DFT results

Si2N2O in Cmc21, vacancy of O next to interstitial H by DFT-r2SCAN (remark: the atom fills the vacancy) -> complex binding energy (energy cost of separating the pair) for v_O⁰ + H_i⁺ ⇌ (v_O–H_i)⁺ 0.90 eV
Ca3GeO(001)/RbHgF3(110) heterojunction by r2SCAN+rVV10 with HSE06 band edges -> valence band offset ΔE_v (positive if lower in RbHgF3) 2.45 eV, conduction band offset ΔE_c (positive if lower in RbHgF3) 0.83 eV